Formula  Symmetry  Method  Result
LiGe2P2  #166  r2SCAN+rVV10  cell volume (hexagonal axes, 15 atoms) 273.6 Å³
ilmenite ferrous titanate  -  rev-vdW-DF2  cell volume (hexagonal axes, 30 atoms) 309.0 Å³
TaFeB4  #191  PBEsol  cell volume (6 atoms) 47.71 Å³; volume per atom 7.952 Å³
HfTiNbC3  #107  r2SCAN+D3(BJ)+SOC  cell volume 134.4 Å³; number of atoms in the cell 12; volume per atom 11.20 Å³